We ran r2SCAN on Au₂K₄PSb (No. 38) and found that its volume of the conventional unit cell (16 atoms) is 500.6 Å³ and its volume per atom is 31.29 Å³. When TaTlTe₂ (No. 187) is calculated with r2SCAN, the unit cell volume is 112.8 Å³ and the number of formula units Z is 1. When Ag₂U (No. 63) is calculated with PBEsol, the volume of the conventional unit cell (Z = 4) is 250.6 Å³. We ran PBEsol on ordered Al₁.₅Ga₀.₅O₃ (No. 146) and found that its cell volume (hexagonal axes, 30 atoms) is 265.3 Å³.